Simulation summary

Mn₂Ta₅ in I4/mmm was studied in GGA-PBEsol, where its conventional cell volume (14 atoms) equals 218.9 Å³. Within r²SCAN, Au₂InMg₂ in P4/mbm is found to have a unit cell volume of 194.8 Å³ and a number of formula units Z of 2. In₂Rh₂Sn in P-3m1 was studied in SevenNet-l3i5 (machine-learned potential), where its unit cell volume equals 100.3 Å³, its number of atoms in the cell equals 5 and its volume per atom equals 20.06 Å³. K₄Te₄Zr in P4₂/nmc was studied in r²SCAN+rVV10, where its cell volume V equals 744.8 Å³ and its number of atoms in the cell equals 18. IrLiSSe in R3m was studied in HSE06, where its unit cell volume (hexagonal axes) equals 250.9 Å³, its number of formula units Z equals 3 and its volume per atom equals 20.91 Å³. Within HSE12, Co2ZnSi in Cmmm is found to have a cell volume V of 85.37 Å³, a number of formula units Z of 2 and a volume per atom of 10.67 Å³. Within GGA-PBEsol, CuTe₂Zn in Pmc2₁ is found to have a volume of the unit cell of 212.3 Å³, a number of atoms in the cell of 8 and a volume per atom of 26.54 Å³. Within MACE-MPA-0 (machine-learned potential), CdGeNa₂Se₃Te in Cm is found to have a unit cell volume (Z = 2) of 468.9 Å³. Pd₈Sn₂Zr in C2/m was studied in r²SCAN, where its unit-cell volume equals 361.7 Å³ and its number of formula units Z equals 2. Within r²SCAN, MnMo2O7 in R-3 is found to have a unit cell volume (hexagonal axes) of 577.5 Å³, a number of atoms in the cell of 30 and a volume per atom of 19.25 Å³. Ni2In-type BaF₂ was studied in r²SCAN, where its unit cell volume equals 100.8 Å³ and its number of atoms in the cell equals 6. Within r²SCAN+U, Co₃Cs₂F₁₂Fe in R-3m is found to have a volume of the unit cell (hexagonal axes) of 842.9 Å³, a number of formula units Z of 3 and a volume per atom of 15.61 Å³. Within PET-OMAD-S (machine-learned potential), In3AlAs4 in P3m1 is found to have a cell volume V (8 atoms) of 214.9 Å³. Ca₂CeP₄Pa in P2/m was studied in r²SCAN, where its unit cell volume equals 197.4 Å³ and its number of atoms in the cell equals 8. Within GGA-PBEsol, Al₅As₄Ga₃Sb₄ in Cm is found to have a conventional cell volume of 842.2 Å³ and a number of formula units Z of 2. Within GGA-PBEsol, Ag₂AuIn in P4/mmm is found to have a volume of the unit cell (Z = 1) of 71.04 Å³. Within PET-MAD-S 1.6 (machine-learned potential), As₃BiCd₂Pb₂ in C2 is found to have a cell volume V of 511.8 Å³ and a number of atoms in the cell of 16. Within r²SCAN, Au₄PtSc₅ in P4/mmm is found to have a volume of the conventional unit cell of 190.4 Å³ and a number of atoms in the cell of 10. rock-salt HfC in Fm-3m was studied in PET-OMAD-S (machine-learned potential), where its volume of the unit cell (8 atoms) equals 97.98 Å³. Within HSEsol, Co₃GaMn₅Nb₃ in P3m1 is found to have a unit-cell volume of 143.1 Å³ and a number of formula units Z of 1. Within LDA, C6N6O3 in P63/m is found to have a unit-cell volume (Z = 2) of 353.3 Å³. Zr2NbTi3Ge2Si in Amm2 was studied in r²SCAN, where its cell volume (Z = 2) equals 311.9 Å³. Within r²SCAN, C₂Zr in P6/mmm is found to have a volume of the unit cell of 29.54 Å³ and a number of formula units Z of 1. AuBa₂Bi₂Li in P-6m2 was studied in HSE06, where its unit cell volume (6 atoms) equals 198.8 Å³.